Calculations on trigonal CoPd2O6 in P-31m, no. 162 with r2SCAN+U+rVV10 yield an energy above hull of 100 meV/atom and a density of 6.30 g/cm³.

Calculations on monoclinic TlFe(PO4)2 in C2/m, no. 12 with r2SCAN+U yield an energy above hull of 0.0 meV/atom, a density of 5.19 g/cm³ and a formation energy with spin-orbit coupling of -2.029 eV/atom.

Calculations on cubic NbFeRuAl in F-43m, no. 216 with DFT-r2SCAN yield an energy above hull of 36 meV/atom, a cohesive energy of 5.70 eV/atom and a density of 8.38 g/cm³.

Calculations on monoclinic BaAg2SnSe2S2 in C2, no. 5 with r2SCAN+rVV10 yield an energy above hull of 4 meV/atom, a cohesive energy of 3.84 eV/atom, a density of 5.49 g/cm³ and a formation energy with spin-orbit coupling of -0.891 eV/atom.

Calculations on rhombohedral Li3TaSeS3 in R3m, no. 160 with r2SCAN+rVV10 yield an energy above hull of 87 meV/atom, a cohesive energy of 4.39 eV/atom, a density of 2.84 g/cm³ and a formation energy with spin-orbit coupling of -1.252 eV/atom.

Calculations on rhombohedral BiGaF6 in R-3, no. 148 with DFT-r2SCAN yield an energy above hull of 40 meV/atom, a cohesive energy of 4.02 eV/atom, a density of 5.61 g/cm³ and a formation energy with spin-orbit coupling of -2.639 eV/atom.

With r2SCAN+rVV10, we obtain for monoclinic BiInSeS2 in P21/m, no. 11 an energy above hull of 46 meV/atom, a cohesive energy of 3.38 eV/atom, a density of 5.93 g/cm³ and a formation energy with spin-orbit coupling of -0.504 eV/atom.

Calculations on monoclinic nickel(II) aluminate in Cm, no. 8 with r2SCAN+U yield an energy above hull of 25 meV/atom and a density of 4.50 g/cm³. When NiAl2O4 (cubic, Fd-3m) is measured, the density is 4.45 g/cm³ (theoretical density).

With r2SCAN+rVV10, we obtain for monoclinic CdTeBr6 in C2/m, no. 12 an energy above hull of 67 meV/atom, a cohesive energy of 2.17 eV/atom, a density of 4.79 g/cm³ and a formation energy with spin-orbit coupling of -0.570 eV/atom.

With r2SCAN+U+rVV10, we obtain for monoclinic FeC4O4Br2 in C2, no. 5 an energy above hull of 410 meV/atom and a density of 2.72 g/cm³.

Calculations on trigonal CsLiPuCl6 in P-31c, no. 163 with r2SCAN+rVV10 yield an energy above hull of 45 meV/atom, a cohesive energy of 3.76 eV/atom, a density of 3.32 g/cm³ and a formation energy with spin-orbit coupling of -2.214 eV/atom.

Calculations on triclinic Ge2WF8 in P-1, no. 2 with r2SCAN+U+rVV10 yield an energy above hull of 37 meV/atom and a density of 4.90 g/cm³.

Calculations on Fr2NaNdBr6 in Fm-3m with r2SCAN+rVV10 (remark: 4f levels left out) yield an energy above hull of 0.0 meV/atom, a density of 4.88 g/cm³ and a formation energy with spin-orbit coupling of -2.063 eV/atom.

Calculations on trigonal NaLaCdF6 in P3, no. 143 with DFT-r2SCAN yield an energy above hull of 12 meV/atom, a cohesive energy of 4.74 eV/atom and a density of 5.47 g/cm³.

Calculations on monoclinic C7H9NO3 in P21/c, no. 14 with r2SCAN+rVV10 yield an energy above hull of 122 meV/atom, a cohesive energy of 4.85 eV/atom and a density of 1.43 g/cm³.

Calculations on monoclinic Hg3SnTe2Cl6 in C2/m, no. 12 with r2SCAN+rVV10 yield an energy above hull of 0.0 meV/atom, a cohesive energy of 2.37 eV/atom, a density of 5.62 g/cm³ and a formation energy with spin-orbit coupling of -0.813 eV/atom.

With r2SCAN+U+rVV10, we obtain for NiS2O6 in R3 an energy above hull of 133 meV/atom and a density of 3.23 g/cm³.

With r2SCAN+rVV10, we obtain for triclinic Zn(IO3)2·2H2O in P-1, no. 2 an energy above hull of 0.0 meV/atom, a cohesive energy of 3.29 eV/atom, a density of 4.45 g/cm³ and a formation energy with spin-orbit coupling of -0.836 eV/atom. Measurements on Zn(IO3)2(H2O)2 (phase not stated) find a density of 4.223 g/cm³ (298 K).

Calculations on monoclinic Na2SrCeTe4 in P2/m, no. 10 with r2SCAN+rVV10 yield an energy above hull of 49 meV/atom, a cohesive energy of 3.78 eV/atom, a density of 4.87 g/cm³ and a formation energy with spin-orbit coupling of -1.460 eV/atom.

Calculations on triclinic C10H10FNO3S in P-1, no. 2 with r2SCAN+rVV10 yield an energy above hull of 276 meV/atom, a cohesive energy of 4.84 eV/atom and a density of 1.59 g/cm³.

With r2SCAN+rVV10, we obtain for Rb3HoAc2Te6 in C2/m (remark: 4f levels left out) an energy above hull of 13 meV/atom and a density of 5.57 g/cm³.

With r2SCAN+rVV10, we obtain for monoclinic Na2PuGeTe4 in P2/m, no. 10 an energy above hull of 75 meV/atom, a cohesive energy of 3.37 eV/atom, a density of 5.94 g/cm³ and a formation energy with spin-orbit coupling of -0.865 eV/atom.

With r2SCAN+rVV10, we obtain for tetragonal KBiSnBr6 in P42nm, no. 102 an energy above hull of 62 meV/atom, a cohesive energy of 2.80 eV/atom, a density of 4.19 g/cm³ and a formation energy with spin-orbit coupling of -0.995 eV/atom.

With DFT-r2SCAN, we obtain for BaNd2MnS5 in I4/mcm (remark: 4f levels left out) an energy above hull of 8 meV/atom, a density of 4.94 g/cm³ and a net moment without 4f moments of 0.00 μB per formula unit.

Calculations on 2H-strontium cobaltate with r2SCAN+U yield an energy above hull of 18 meV/atom and a density of 5.43 g/cm³. Measurements on SrCoO3 (perovskite, Pm-3m) find a density of 5.605 g/cm³ (from unit-cell volume).

With r2SCAN+rVV10, we obtain for hexagonal Li2Ba2BiP in P-6m2, no. 187 an energy above hull of 38 meV/atom, a cohesive energy of 3.33 eV/atom, a density of 5.02 g/cm³ and a formation energy with spin-orbit coupling of -1.028 eV/atom.

With DFT-r2SCAN, we obtain for triclinic MgHgP2O7 in P-1, no. 2 an energy above hull of 0.0 meV/atom, a cohesive energy of 4.86 eV/atom, a density of 5.22 g/cm³ and a formation energy with spin-orbit coupling of -2.234 eV/atom.

Calculations on monoclinic In2Sn2S5 in C2/m, no. 12 with r2SCAN+rVV10 yield an energy above hull of 85 meV/atom, a cohesive energy of 3.64 eV/atom, a density of 4.62 g/cm³ and a formation energy with spin-orbit coupling of -0.570 eV/atom.

With r2SCAN+U, we obtain for monoclinic CrMoF5 in P21/c, no. 14 an energy above hull of 138 meV/atom and a density of 3.92 g/cm³.

Calculations on monoclinic Na3LiTh2Te6 in C2/m, no. 12 with r2SCAN+rVV10 yield an energy above hull of 6 meV/atom, a cohesive energy of 4.06 eV/atom, a density of 5.62 g/cm³ and a formation energy with spin-orbit coupling of -1.331 eV/atom.

With DFT-r2SCAN, we obtain for triclinic Sr2P4O12·6H2O in P-1, no. 2 an energy above hull of 25 meV/atom, a cohesive energy of 4.57 eV/atom and a density of 2.64 g/cm³.

With r2SCAN+rVV10, we obtain for orthorhombic ordered MgTe0.75S0.25 in Pmn21, no. 31 an energy above hull of 28 meV/atom, a cohesive energy of 3.40 eV/atom, a density of 3.51 g/cm³ and a formation energy with spin-orbit coupling of -1.161 eV/atom.